Formula	Space group	System	Functional	Remark	Result
Zn₃TeSe₂	Cc	-	r2SCAN+rVV10	-	percent change of axes for 1 percent of volume (a) 0.33; percent change of axes for 1 percent of volume (b) 0.34; percent change of axes for 1 percent of volume (c) 0.33
Ca₃CuAl₃Si₂	P6̄2m	-	r2SCAN	-	volume 19.9 Å³/atom
Sm₃GaO₆	Cmc2₁	-	r2SCAN	-	powder d 1.30 pm/V; largest d with pump and harmonic polarised alike 2.20 pm/V; Miller ratio 0.050 pm/V
CsGaHfCl6	P-31c	-	r2SCAN+rVV10	-	hole mass (in the ab plane) 9.5 m_e
Mg5MnRh6	Cmmm	-	r2SCAN	-	volume 14.5 Å³/atom
CoPtO₂ (platinum cobalt oxide)	R3̄m	T = 600 K	r2SCAN+U	metallic, and in good metals electrons carry most of the heat; by r2SCAN, their part is 190 W/(m K) at 300 K; the lattice part leaves out scattering by electrons, so may be too high	lattice thermal conductivity 53 W/(m K); isotopically pure lattice thermal conductivity 53 W/(m K); lattice thermal conductivity in 100 nm grains 28 W/(m K); lattice thermal diffusivity 14 mm²/s; isochoric heat capacity 3.63 MJ/(m³ K); heat capacity weighted anharmonic linewidth percent of frequency 0.58
MnFeRhGe	Pmn21	-	r2SCAN	-	formation energy -0.25 eV/atom
PbCo(SO₄)₂	C2/m	-	r2SCAN+U	-	hole mass (along b) 3.8 m_e; hole mass (along a) 4.0 m_e
WPtCu	P4/nmm	-	r2SCAN	metallic, and in good metals electrons carry most of the heat	electronic thermal conductivity by Wiedemann Franz at 300 K 61 W/(m K); bulk over shear modulus 2.50; longitudinal sound speed 4.63 km/s; transverse sound speed 2.36 km/s; mean sound speed 2.65 km/s; Debye temperature 326 K; minimum lattice thermal conductivity 0.89 W/(m K)
hexagonal ZnO (0001)A/rhombohedral NaScO₂ (0001) interface	-	-	r2SCAN+rVV10 with HSE06 band edges	-	valence offset (film less substrate) 0.82 eV; conduction offset (film less substrate) -2.45 eV
SrFeO₂Br	C2/m	-	HSE06	-	sizes of the largest moments within atomic spheres (Fe) 3.87 μB; sizes of the largest moments within atomic spheres (O) 0.12 μB
brookite TiO2	Pbca	Pm on Ti's site, in the growth that favours it most	r2SCAN with HSE06 band edges	-	formation energy with Fermi level at valence band top (charge +2) 2.39 eV; formation energy with Fermi level at valence band top (charge -1) 4.35 eV
Ca₂ZnTe₂S	Cmc2₁	temperature: 300, mass of: Te, mass: 57.4	Boltzmann equation in r2SCAN, with Te's mass set to 57.4	-	share of the lattice thermal conductivity that is tunnelling between modes at 300 K by the Boltzmann equation in r2SCAN, with one element's mass changed 8.04 %; share of the heat-carrying phonons' scattering that is by four-phonon collisions at 300 K by the Boltzmann equation in r2SCAN, with one element's mass changed 9.3 %; free path beyond which half of the heat is carried at 300 K by the Boltzmann equation in r2SCAN, with one element's mass changed 35.2 nm; lattice thermal conductivity along a at 300 K by the Boltzmann equation in r2SCAN, with one element's mass changed 2.43 W/(m K); lattice thermal conductivity along b at 300 K by the Boltzmann equation in r2SCAN, with one element's mass changed 2.59 W/(m K); lattice thermal conductivity along c at 300 K by the Boltzmann equation in r2SCAN, with one element's mass changed 3.70 W/(m K)
Bi3MnSe6	P21/m	-	HSE06	-	theoretical gap of one spin 1.19 eV
C₁₈H₃₀N₈NiO₁₀	P1̄	-	r2SCAN+rVV10	-	magnetisation 0.041 T
P6/mmm YSi2(10-11) on P4/nmm WO3(001)	-	-	r2SCAN+rVV10	-	shortest distance across 1.66 Å; interface dipole -1.85 eV